Computed values

When migration of the As interstitial in orthorhombic Si₂N₂O (charge state -1) is calculated with DFT (r2SCAN), the migration energy barrier along the [0 0 1] direction is 0.81 eV, the upper bound on the migration barrier in the (1 0 0) plane is 3.10 eV and the upper-bound estimate of the three-dimensional migration energy barrier is 3.53 eV.
We ran r2SCAN+rVV10 on C₁₂H₁₃N₃O₃ (P1̄, No. 2) and found that its H–O nearest-neighbor distance is 0.98 Å, its H–N nearest-neighbor distance is 1.04 Å, its C–H nearest-neighbor distance is 1.08 Å, its C–O nearest-neighbor distance is 1.26 Å, its C–N nearest-neighbor distance is 1.33 Å and its minimum C–C interatomic distance is 1.35 Å.
We ran DFT (r2SCAN) on Mn₂Er (P6₃/mmc, No. 194) and found that its σ_abs/V for a small spherical nanoparticle in water at λ = 400–700 nm is 19 μm²/μm³ and its σ_abs/V for a small spherical nanoparticle in water at λ = 700–1350 nm is 5.3 μm²/μm³.
We ran r2SCAN+rVV10 with HSE06 band edges on Te vacancy in TlLuTe2 (R-3m) (remark: further charges may be stable) and found that its zero-phonon transition energy for electron capture by the q = +1 defect is 0.69 eV, its lattice relaxation energy for electron capture by the +1 charge state is 0.32 eV, its mean energy of the phonons coupled to electron capture by a center of charge +1 is 7 meV, its Huang–Rhys factor (lower bound) for electron capture in the +1 charge state is 48.1, its classical activation energy for non-radiative electron capture by a centre of charge +1 is 0.11 eV and its peak photon energy emitted if electron capture by the +1 charge state is radiative is 0.38 eV.
When CuNa₂F₄ (P2₁/c, No. 14) is calculated with DFT (r2SCAN), the root-mean-square displacement of Na along one axis at 298 K is 0.118 Å, the root-mean-square displacement of Cu along one axis at 298 K is 0.094 Å and the root-mean-square displacement of F along one axis at 298 K is 0.113 Å.
When Ga₃La₂Si (Pmm2, No. 25) is calculated with DFT (r2SCAN), the CIELAB lightness L* is 73, the CIE 1976 a* coordinate is 6, the CIELAB b* is 3 and the CIELAB chroma C* is 7.
We ran r2SCAN+U on V₂CoCuO₇ (P1, No. 1) and found that its Pugh's ratio B/G is 2.62, its longitudinal wave speed c_L is 5.83 km/s, its S-wave velocity V_S is 2.93 km/s, its Debye-averaged speed of sound is 3.29 km/s, its Debye temperature is 429 K and its minimal lattice thermal conductivity (k_min) is 1.2 W/(m·K).
When In in place of Ge or Si at the interface of SiO2 on Si0.5Ge0.5(001) (0.81×10¹⁴ per cm²) is calculated with DFT (r2SCAN) (remark: includes band bending; an idealized interface; this method failed its lab check), the dopant-induced potential step at the SiO₂/Si₀.₅Ge₀.₅ interface (positive when SiO₂ bands rise relative to Si₀.₅Ge₀.₅) is 0.28 eV.
We ran hybrid DFT (HSE06) on Ga₃BP₄ (Amm2, No. 38) and found that its calculated smallest direct gap is 1.653 eV.
We ran DFT (r2SCAN) on Cu₂Pd₅Fe (Fmm2, No. 42) and found that its orbital-resolved DOS at E_F for Fe 3d (eV⁻¹ per Fe atom) is 0.85, its orbital-resolved DOS at E_F for Pd 4d (eV⁻¹ per Pd atom) is 0.46 and its orbital-resolved DOS at E_F for Cu 3d (eV⁻¹ per Cu atom) is 0.17.
When V₂Co₃O₈ (Cmc2₁, No. 36) is calculated with r2SCAN+U, the μ_0M_s is 0.73 T.
We ran hybrid DFT (HSE06) on a neutral Ag vacancy in AgPd₆Sb (P4/mmm, No. 123) (32 atoms per supercell) and found that its electronic density of states near the Fermi level (within about 0.4 eV) is 0.563 states/eV per atom.